When negative charge carriers (e⁻) in orthorhombic PdTbAs (space group Pnma) is calculated with r2SCAN+SOC (remark: The undoped crystal's own electrons and holes change the coefficient by 10 μV/K or more up to 10¹⁹ per cm³ at 300 K, up to 10²⁰ at 600 K and up to 10²⁰ at 900 K, and the second set's often at heavier doping and lower temperature too. Those values hang on the overlap, and on giving electrons and holes the same relaxation time. r2SCAN can close a real gap. In the DFT code and without spin-orbit coupling, HSE06 gives these bands no gap), the peak relaxation-time-normalized power factor at 300 K with S at least 100 μV K⁻¹ in absolute value is 14 ×10¹⁰ W/(m K² s).
When negative charge carriers (e⁻) in orthorhombic Mg2SiO4 (dimagnesium silicate) (space group Cmc21) is calculated with r2SCAN+SOC, the maximum S²σ/τ at 300 K is 2.6 ×10¹⁰ W/(m K² s), the maximum S²σ/τ at 600 K is 7.2 ×10¹⁰ W/(m K² s) and the maximum S²σ/τ at 900 K is 13 ×10¹⁰ W/(m K² s).